DFT results

Formula & Space group & System & Functional & Remark & Result \\
\hline
amorphous Te$_{0.6}$Sb$_{0.4}$ & - & - & r2SCAN+rVV10 & a learned potential made the glass & density 5.85 g/cc \\
Li1 Lu1 Rh1 Sb1 & #216 & - & r2SCAN+SOC & - & harmonic mean of the directional hole effective masses 0.244 m₀ \\
Ca2 N2 Sr1 & #164 & - & DFT (PBEsol) & - & harmonic mean of the directional hole effective masses 1.418 m₀; arithmetic mean of the Voigt and Reuss shear moduli 30.52 GPa; modulus of elasticity (Hill average) 79.81 GPa; elastic constant C$_{11}$ 126.7 GPa; elastic constant C$_{12}$ 53.53 GPa \\
amorphous Hf$_{0.58}$La$_{0.42}$O$_{1.79}$ & - & - & r2SCAN with HSE06's shift & a learned potential made the glass & calculated Tauc band gap 5.322 eV; index of refraction at 633 nm 2.074 \\
Cs2CuAuCl2Br4 & I4/mmm & -3% uniaxial strain along [100], other dimensions held & MACE-MPA-0 (machine-learned potential) & - & strain energy 2.083 meV per atom; uniaxial stress σ (positive in tension) -0.668 GPa \\
Gd1 Na1 Se2 & #166 & - & r2SCAN meta-GGA & - & density 5.37 g/cc; energy above the lowest-energy combination of other phases -143 meV per atom; cohesive energy per atom 4.50 eV per atom \\
β-Ga0.75Al1.25O3/β-Ga1.75Al0.25O3, pseudomorphic on β-Ga1.75Al0.25O3(010) & - & - & a dielectric-dependent hybrid + SOC & - & band offset CBM(second layer) − CBM(first layer) -1.04 eV; calculated E$_{g}$(first layer) 6.45 eV; calculated E$_{g}$(second layer) 5.31 eV \\
Cr1 P2 S6 & #146 & at 600 K & r2SCAN+rVV10 & - & 50% thermal conductivity accumulation frequency 56 cm⁻¹; 90% thermal conductivity accumulation frequency 118 cm⁻¹ \\